Simulation summary

- HfTiZr2O2 (Pm): MACE-MPA-0 (machine-learned potential) volume of the unit cell (6 atoms) 90.08 Å³
- orthorhombic Y₂PdZnAl₄ (Amm2, No. 38): PET-OMat-S (machine-learned potential) volume of the unit cell 305.4 Å³, number of atoms in the cell 16
- hexagonal HfFeGe (P6̄2m, No. 189): r2SCAN volume of the unit cell 140.2 Å³, number of atoms in the cell 9, volume per atom 15.58 Å³
- tetragonal TaGeAs (P4/nmm, No. 129): PBEsol volume of the unit cell 99.66 Å³, number of atoms in the cell 6